Crystal	Space group	Theory	Result
Ti3Au2In	P4/mmm	DFT-HSE06	volume of the conventional unit cell (Z = 1) 106.1 Å³
monoclinic InGaBSb₃	No. 9	DFT-r2SCAN	volume of the conventional unit cell 634.6 Å³; number of atoms in the cell 24
chalcopyrite ZnSnAs₂	-	HSE06+D3	volume of the conventional unit cell (Z = 4) 390.9 Å³; volume per atom 24.43 Å³
tetragonal CuAlOTe	No. 129	DFT-r2SCAN	volume of the conventional unit cell (8 atoms) 124.0 Å³
Sr2Rh3Cu	R-3m	DFT-r2SCAN	volume of the conventional unit cell (hexagonal axes, Z = 3) 338.0 Å³
monoclinic InSb₂Se₂S₂Cl	No. 12	r²SCAN+rVV10	volume of the conventional unit cell (16 atoms) 393.6 Å³
monoclinic BaSrHfTiO₆	No. 8	MACE-MPA-0 (machine-learned potential)	volume of the conventional unit cell 271.6 Å³; number of formula units Z 2
monoclinic BaCaCoN₂	No. 12	PET-OMat-S (machine-learned potential)	volume of the conventional unit cell 387.5 Å³; number of formula units Z 4
Ca8Ni	Fm-3m	DFT-r2SCAN	volume of the conventional unit cell (36 atoms) 1392 Å³
LaNi3In2	P-62m	DFT-PBE	volume of the conventional unit cell 330.5 Å³; number of atoms in the cell 18
trigonal SnGe₄Pb	No. 156	DFT-PBE	volume of the conventional unit cell (Z = 1) 178.6 Å³
B3 AlP	-	DFT-PBE	volume of the conventional unit cell (8 atoms) 166.9 Å³
triclinic NaLi₅Cl₃Br₃	No. 1	DFT-PBEsol	volume of the conventional unit cell (12 atoms) 283.5 Å³; volume per atom 23.63 Å³
monoclinic CoSnGe	No. 4	DFT-r2SCAN	volume of the conventional unit cell 1623 Å³; number of atoms in the cell 78; volume per atom 20.81 Å³
monoclinic Sn₄PbGeS₂Te₄	No. 8	PET-OMat-S (machine-learned potential)	volume of the conventional unit cell 730.9 Å³; number of formula units Z 2; volume per atom 30.46 Å³
trigonal Au₂(O₂)F₆	No. 162	r²SCAN+rVV10	volume of the conventional unit cell (Z = 1) 208.2 Å³